Calculated properties

1. WTiO4 (space group I-4m2): PBEsol unit cell volume 129.4 Å³, number of formula units Z 2
2. TaSi₅C₆ (space group P-4m2, no. 115): GFN1-xTB (tight binding) unit cell volume (12 atoms) 140.7 Å³